With r²SCAN, we obtain for Fe$_{4}$Ni (Fmmm) an energy above hull (E$_{hull}$) of 36 meV atom⁻¹, an E$_{coh}$ of 4.68 eV/atom, a N(E$_{F}$) of 0.77 per eV per atom, a bare linear specific-heat coefficient γ$_{b}$ of 9.15 mJ/(mol K²) and a mass per unit volume of 8.13 g/cc.
Calculations on Al$_{3}$CuHf$_{3}$Ir$_{2}$ (P$\bar{6}$2m) with r²SCAN yield an energy above hull (E$_{hull}$) of 11 meV atom⁻¹, an E$_{coh}$ of 6.15 eV/atom, a N(E$_{F}$) of 0.22 per eV per atom, a bare linear specific-heat coefficient γ$_{b}$ of 4.68 mJ/(mol K²), a mass per unit volume of 11.76 g/cc and a ΔE$_{f}$ with SOC of -0.824 eV/atom.
With r²SCAN, we obtain for AgCdPu (P$\bar{6}$m2) an energy above hull (E$_{hull}$) of 0.0 meV atom⁻¹, an E$_{coh}$ of 2.62 eV/atom, a N(E$_{F}$) of 1.07 per eV per atom, a bare linear specific-heat coefficient γ$_{b}$ of 7.56 mJ/(mol K²), a mass per unit volume of 11.49 g/cc and a ΔE$_{f}$ with SOC of -0.193 eV/atom.
Calculations on AgPSe3 (P21/c) with r2SCAN+rVV10 yield an energy above hull (E$_{hull}$) of 53 meV atom⁻¹, an E$_{coh}$ of 3.03 eV/atom, a N(E$_{F}$) of 0.19 per eV per atom, a bare linear specific-heat coefficient γ$_{b}$ of 2.25 mJ/(mol K²) and a mass per unit volume of 5.32 g/cc.
Calculations on LaAu3Zn (Pnma) with r²SCAN yield an energy above hull (E$_{hull}$) of 55 meV atom⁻¹, an E$_{coh}$ of 3.77 eV/atom, a N(E$_{F}$) of 0.44 per eV per atom, a bare linear specific-heat coefficient γ$_{b}$ of 5.20 mJ/(mol K²), a mass per unit volume of 12.62 g/cc and a ΔE$_{f}$ with SOC of -0.640 eV/atom.
Calculations on Ni2RhPt (P4/mmm) with r²SCAN yield an energy above hull (E$_{hull}$) of 32 meV atom⁻¹, an E$_{coh}$ of 5.15 eV/atom, a N(E$_{F}$) of 1.09 per eV per atom, a bare linear specific-heat coefficient γ$_{b}$ of 10.28 mJ/(mol K²), a mass per unit volume of 13.48 g/cc and a ΔE$_{f}$ with SOC of -0.042 eV/atom.
With r²SCAN, we obtain for Co$_{5}$LaP$_{3}$ (Cmcm) an energy above hull (E$_{hull}$) of 0.0 meV atom⁻¹, an E$_{coh}$ of 4.91 eV/atom, a N(E$_{F}$) of 0.43 per eV per atom, a bare linear specific-heat coefficient γ$_{b}$ of 9.09 mJ/(mol K²) and a mass per unit volume of 7.42 g/cc. In the lab, it shows a density of 7.22 g/cm³ (X-ray density, X-ray diffraction).
With r²SCAN, we obtain for AgAu$_{2}$Zn (Immm) an energy above hull (E$_{hull}$) of 37 meV atom⁻¹, an E$_{coh}$ of 2.92 eV/atom, a N(E$_{F}$) of 0.29 per eV per atom, a bare linear specific-heat coefficient γ$_{b}$ of 2.72 mJ/(mol K²), a mass per unit volume of 14.15 g/cc and a ΔE$_{f}$ with SOC of -0.130 eV/atom.
With r²SCAN, we obtain for Ba$_{4}$O$_{12}$OsRu$_{3}$ (R$\bar{3}$m) an energy above hull (E$_{hull}$) of 0.0 meV atom⁻¹, an E$_{coh}$ of 5.50 eV/atom, a N(E$_{F}$) of 0.35 per eV per atom, a bare linear specific-heat coefficient γ$_{b}$ of 16.4 mJ/(mol K²), a mass per unit volume of 7.56 g/cc and a ΔE$_{f}$ with SOC of -2.042 eV/atom.
With r²SCAN, we obtain for Ni$_{4}$Pt$_{5}$Zn (P4/mmm) an energy above hull (E$_{hull}$) of 13 meV atom⁻¹, an E$_{coh}$ of 5.07 eV/atom, a N(E$_{F}$) of 0.81 per eV per atom, a bare linear specific-heat coefficient γ$_{b}$ of 19.1 mJ/(mol K²), a mass per unit volume of 15.88 g/cc and a ΔE$_{f}$ with SOC of -0.205 eV/atom.
With r²SCAN, we obtain for Ba3Al2Sn2 (Immm) an energy above hull (E$_{hull}$) of 0.0 meV atom⁻¹, an E$_{coh}$ of 3.47 eV/atom, a N(E$_{F}$) of 0.35 per eV per atom, a bare linear specific-heat coefficient γ$_{b}$ of 5.74 mJ/(mol K²), a mass per unit volume of 4.62 g/cc and a ΔE$_{f}$ with SOC of -0.642 eV/atom.
With r²SCAN, we obtain for AuGe$_{2}$Hf (P4/nmm) an energy above hull (E$_{hull}$) of 92 meV atom⁻¹, an E$_{coh}$ of 4.70 eV/atom, a N(E$_{F}$) of 0.36 per eV per atom, a bare linear specific-heat coefficient γ$_{b}$ of 3.44 mJ/(mol K²), a mass per unit volume of 12.13 g/cc and a ΔE$_{f}$ with SOC of -0.321 eV/atom.
Calculations on MnFe (P-3m1) with r²SCAN yield an energy above hull (E$_{hull}$) of 181 meV atom⁻¹, an E$_{coh}$ of 3.77 eV/atom, a N(E$_{F}$) of 0.86 per eV per atom, a bare linear specific-heat coefficient γ$_{b}$ of 4.04 mJ/(mol K²) and a mass per unit volume of 6.88 g/cc.
Calculations on Ag$_{4}$CuSe$_{4}$ (P1) with r2SCAN+rVV10 yield an energy above hull (E$_{hull}$) of 83 meV atom⁻¹, an E$_{coh}$ of 3.12 eV/atom, a N(E$_{F}$) of 0.30 per eV per atom, a bare linear specific-heat coefficient γ$_{b}$ of 6.39 mJ/(mol K²) and a mass per unit volume of 6.82 g/cc.
With r²SCAN, we obtain for Pd3Zn10 (Cm) an energy above hull (E$_{hull}$) of 7 meV atom⁻¹, an E$_{coh}$ of 2.42 eV/atom, a N(E$_{F}$) of 0.26 per eV per atom, a bare linear specific-heat coefficient γ$_{b}$ of 8.1 mJ/(mol K²) and a mass per unit volume of 8.76 g/cc.
With r²SCAN, we obtain for Ba$_{2}$Li$_{2}$O$_{6}$Pt (R$\bar{3}$m) an energy above hull (E$_{hull}$) of 54 meV atom⁻¹, an E$_{coh}$ of 4.59 eV/atom, a N(E$_{F}$) of 0.35 per eV per atom, a bare linear specific-heat coefficient γ$_{b}$ of 9.0 mJ/(mol K²), a mass per unit volume of 6.59 g/cc and a ΔE$_{f}$ with SOC of -1.886 eV/atom.